{"formula": "SnTaSTe3", "sg": "P3m1", "xc": "r²SCAN+D3(BJ)", "volume of the unit cell (6 atoms) [Å³]": 167.9}